Simulation summary

amorphous SiO2–HfO2 dielectric stack incorporating a layer of Cs–Sc–O with cation fractions of 50% Cs and 50% Sc by r2SCAN meta-GGA (remark: a learned potential made the glass) => ΔVth -1.00 V, added thickness 3.02 Å, energy relative to the crystalline oxide, normalised per cation -0.905 eV
amorphous SiO2/largely crystalline HfO2 with a mixed oxide layer of 50% Mg and 50% Ti by r2SCAN meta-GGA (remark: a learned potential made the glass) => ΔVth -0.203 V, added thickness 1.973 Å, energy relative to the crystalline oxide, normalised per cation 0.163 eV
amorphous SiO2/HfO2 with an oxide layer of Te by r2SCAN meta-GGA (remark: a learned potential made the glass) => ΔVth -0.907 V, added thickness 3.68 Å, energy relative to the crystalline oxide, normalised per cation -0.143 eV